Computed values

When Cd3Os4Si3 (space group C2/m) is calculated with r2SCAN, the unit-cell volume is 303.4 Å³, the number of formula units Z is 2 and the volume per atom is 15.17 Å³.
We ran MACE-MPA-0 (machine-learned potential) on GeNiPtSi (space group Pmc21) and found that its unit-cell volume is 115.9 Å³ and its number of atoms in the cell is 8.
When PbSn5Te6 (space group C2/m) is calculated with SG4, the unit-cell volume (Z = 2) is 744.2 Å³.
When cesium triborate (space group P212121) is calculated with r2SCAN, the unit-cell volume is 492.1 Å³ and the number of formula units Z is 4.
When Ba2STe (space group R3m) is calculated with PET-OMAD-S (machine-learned potential), the unit-cell volume (hexagonal axes) is 588.7 Å³, the number of atoms in the cell is 12 and the volume per atom is 49.06 Å³.
When BiGa4S8Sb3 (space group R-3m) is calculated with r2SCAN, the unit-cell volume (hexagonal axes) is 1083 Å³ and the number of atoms in the cell is 48.
When Al3B2As5 (space group R3m) is calculated with r2SCAN, the unit-cell volume (hexagonal axes) is 577.8 Å³ and the number of formula units Z is 3.
When AsMnRh (space group P4/nmm) is calculated with r2SCAN, the unit-cell volume (Z = 2) is 92.34 Å³.
When Sn2GeS6 (space group P-3m1) is calculated with rev-vdW-DF2, the unit-cell volume is 197.2 Å³ and the number of formula units Z is 1.
We ran LDA on CoMnNiPt (space group Pmmm) (remark: doubtful) and found that its unit-cell volume is 46.00 Å³, its number of atoms in the cell is 4 and its volume per atom is 11.50 Å³.
When wurtzite aluminum arsenide (space group P63mc) is calculated with RPBE, the unit-cell volume (Z = 2) is 96.13 Å³.
We ran PBEsol on Ag2Au2Sn (space group Cm) and found that its unit-cell volume (Z = 2) is 179.4 Å³.